DFT results

HgZn₂Se₃ in No. 9, Al atom occupying a Zn lattice site (Al_Zn), 4a position with (x, y, z) = (0.0, 0.42, 0.0)
functional: r2SCAN+rVV10 with HSE06 band edges
donor level (+/0) above Ev: 1.43 eV
donor level (+/0) below Ec: 0.01 eV

ordered Sc₀.₅In₀.₂₅Al₀.₂₅N in No. 6
functional: rev-vdW-DF2
remark: doubtful: it includes the strain energy of another functional's geometry
heat of formation: -1.28 eV/atom